With DFT-r2SCAN, we obtain for elpasolite (K2NaAlF6) a unit-cell volume of 528.3 Å³ and a number of atoms in the cell of 40.